DFT results

Formula & Space group & Functional & Remark & Result \\
\hline
HgMn4In2Te4O24 & P-1 & r2SCAN+U & - & cell volume (Z = 1) 423.8 Å³; volume per atom 12.11 Å³ \\
ReHf$_{3}$ & Immm, #71 & r2SCAN meta-GGA & - & volume of the conventional unit cell 159.3 Å³; number of atoms in the cell 8 \\
double perovskite AlNaK$_{2}$H$_{6}$ & - & r2SCAN meta-GGA & - & volume of the conventional unit cell (40 atoms) 520.4 Å³ \\
C$_{8}$H$_{12}$N$_{4}$ & P-1, #2 & r2SCAN+D3(BJ) & doubtful & unit cell volume (24 atoms) 223.0 Å³ \\
InAl3P2As2 & Cm & GAM & - & unit-cell volume (16 atoms) 376.4 Å³ \\
Ga$_{2}$CuHf & Cmcm, #63 & SevenNet-0 (machine-learned potential) & - & volume of the conventional unit cell 254.6 Å³; number of formula units Z 4 \\
InIr$_{2}$Mg$_{4}$Si & P-6m2, #187 & r2SCAN meta-GGA & - & conventional cell volume (8 atoms) 144.1 Å³ \\
Na2AgAuTe2 & P-6m2 & MACE-MPA-0 (machine-learned potential) & - & volume of the unit cell 165.7 Å³; number of atoms in the cell 6 \\
SnHgBa$_{4}$S$_{6}$ & P-3m1, #164 & DFT (PBEsol) & - & unit-cell volume 341.1 Å³; number of atoms in the cell 12 \\
potassium orthovanadate (K$_{3}$VO$_{4}$) & Imm2, #44 & PET-OMat-S (machine-learned potential) & - & unit cell volume (Z = 2) 334.1 Å³ \\
In$_{4}$CuNi$_{7}$ & P-6m2, #187 & r2SCAN meta-GGA & - & cell volume V (Z = 1) 165.5 Å³ \\
TaScCl$_{8}$ & P2, #3 & DFT-LDA & - & volume of the unit cell (10 atoms) 239.2 Å³ \\